At the HSE level, In₄Nb₂VPO₁₆ (Imm2) shows a unit-cell volume of 666.5 Å³, a number of formula units Z of 2 and a volume per atom of 13.89 Å³.

At the r²SCAN level, HfN (P6₃/mmc) shows a unit-cell volume (4 atoms) of 48.24 Å³.

At the GGA-PBE level, InAl₃N₄ (Cm) shows a unit-cell volume of 190.2 Å³ and a number of formula units Z of 2.

According to r2SCAN+U, cubic perovskite KNiF₃ has a unit-cell volume (5 atoms) of 64.75 Å³.